## FeB-type HfSi in Pnma
r2SCAN meta-GGA results
remark: metallic, and in good metals electrons carry most of the heat
electronic thermal conductivity by Wiedemann Franz at 300 K: 41 W/(m K)
bulk over shear modulus: 1.54
longitudinal sound speed: 5.42 km/s
transverse sound speed: 3.20 km/s
mean sound speed: 3.54 km/s
Debye temperature: 411 K
minimum lattice thermal conductivity: 1.0 W/(m K)

## Rh3Cu in I4/mmm, #139
r2SCAN meta-GGA results
remark: metallic, and in good metals electrons carry most of the heat
electronic thermal conductivity by Wiedemann Franz at 300 K: 60 W/(m K)
bulk over shear modulus: 2.23
longitudinal sound speed: 5.84 km/s
transverse sound speed: 3.09 km/s
mean sound speed: 3.46 km/s
Debye temperature: 435 K
minimum lattice thermal conductivity: 1.2 W/(m K)